Simulation summary

RuAuZn2 (P4/mmm) by PBEsol -> volume of the conventional unit cell (Z = 1) 56.22 Å³, volume per atom 14.05 Å³
CoNi3Mn4 (Im-3m) by PET-OMat-S (machine-learned potential) -> unit cell volume 195.5 Å³, number of atoms in the cell 16, volume per atom 12.22 Å³
Ga2Al3As4Sb (R3m) by PBEsol -> volume of the unit cell (hexagonal axes) 717.4 Å³, number of atoms in the cell 30
Ag3PS3 (R3m) by r2SCAN+D4 -> conventional cell volume (hexagonal axes, Z = 3) 425.9 Å³
Pb3S2Se (P-3m1) by MACE-MPA-0 (machine-learned potential) -> unit cell volume 338.8 Å³, number of atoms in the cell 12, volume per atom 28.23 Å³
Ba2HgS5 (Pnma) by HSEsol -> conventional cell volume (Z = 4) 862.4 Å³
NiV2Br6 (R-3) by r2SCAN+rVV10 -> unit cell volume (hexagonal axes, Z = 3) 662.6 Å³, volume per atom 24.54 Å³
Sr2Se3 (P-1) by PBEsol -> volume of the conventional unit cell 145.0 Å³, number of atoms in the cell 5
YHf2N3 (P-3m1) by r2SCAN -> unit cell volume (Z = 2) 149.4 Å³
Ti2PtCu (P4mm) by PBE -> volume of the conventional unit cell (4 atoms) 61.20 Å³
Ti2Pt2In (P4/mbm) by r2SCAN -> unit cell volume 171.0 Å³, number of formula units Z 2, volume per atom 17.10 Å³
Ti3Ir2ZnGa2Al (Amm2) by SevenNet-0 (machine-learned potential) -> unit cell volume 274.6 Å³, number of formula units Z 2
ε-InSe by MACE-MPA-0+D3(BJ) (machine-learned potential) -> unit cell volume (8 atoms) 241.5 Å³
Ba2SrCaSn4O12 (I4/mmm) by LDA -> volume of the conventional unit cell 530.6 Å³, number of formula units Z 2
TiPtCuAu (I-4m2) by PBEsol -> unit cell volume (Z = 2) 116.5 Å³
Ag2F5 (P-1) by r2SCAN -> conventional cell volume (28 atoms) 390.3 Å³
Dy2Ni3B6 (Cmmm) by PBE -> unit cell volume 231.7 Å³, number of atoms in the cell 22
Cd2ZnTe3 (I-4m2) by PET-OMAD-S+D3(BJ) (machine-learned potential) -> cell volume V (12 atoms) 370.4 Å³
Mo3Mn2C (P21) by r2SCAN -> unit cell volume 329.8 Å³, number of formula units Z 4
Mo2IrSi3 (P4/mmm) by SCAN -> conventional cell volume 79.68 Å³, number of atoms in the cell 6
Ca2Ir3In (R-3m) by r2SCAN -> conventional cell volume (hexagonal axes, Z = 3) 345.1 Å³
V5Si (Cmmm) by r2SCAN -> cell volume 156.2 Å³, number of formula units Z 2, volume per atom 13.02 Å³
Zr3Nb3Au2 (R32) by r2SCAN -> unit-cell volume (hexagonal axes, Z = 3) 460.8 Å³, volume per atom 19.20 Å³
Fe2IrBe (P4/nmm) by r2SCAN -> cell volume 92.88 Å³, number of formula units Z 2, volume per atom 11.61 Å³
Rb2SiAs2 (Ibam) by r2SCAN+rVV10 -> conventional cell volume (20 atoms) 633.2 Å³, volume per atom 31.66 Å³
Sc2SbS (R-3m) by SevenNet-l3i5 (machine-learned potential) -> cell volume V (hexagonal axes, Z = 3) 258.1 Å³
SnGeTi2O8 (P3) by r2SCAN -> volume of the unit cell 273.0 Å³, number of formula units Z 1
MnPtNi2 (Cmmm) by PBEsol (remark: not the ground state) -> volume of the conventional unit cell (8 atoms) 98.35 Å³
B1 BaO by PBE -> unit-cell volume (8 atoms) 177.0 Å³
Ga2NAs (P3m1) by rMS-RPBEl -> unit cell volume 68.58 Å³, number of formula units Z 1
SrSnZr2O6 (P4/mmm) by SevenNet-0 (machine-learned potential) -> unit-cell volume (Z = 1) 147.4 Å³
HgSe (Cmc21) by r2SCAN -> unit cell volume (8 atoms) 236.7 Å³